Computed values

## SrPuGe (space group P4/nmm)
r2SCAN results
ΔHf: -0.62 eV atom⁻¹

## double perovskite Ba2ScSbO6
r2SCAN results
ΔHf: -2.95 eV atom⁻¹

## Bi3SbTe6 (space group P21/m)
r²SCAN+rVV10 results
ΔHf: -0.19 eV atom⁻¹

## LaSc2MgPd4 (space group R-3m)
r2SCAN results
ΔHf: -0.80 eV atom⁻¹

## YScS3 (space group C2/m)
r²SCAN+D3(BJ) results
ΔHf: -2.31 eV atom⁻¹

## Cd3Hg3Se2Te2S2 (space group Cm)
PBEsol results
ΔHf: -0.34 eV atom⁻¹

## Ag2Pt5 (space group I4/mmm)
PBEsol results
ΔHf: 0.00 eV atom⁻¹

## BaAg2InSn (space group I-4m2)
PBEsol results
ΔHf: -0.34 eV atom⁻¹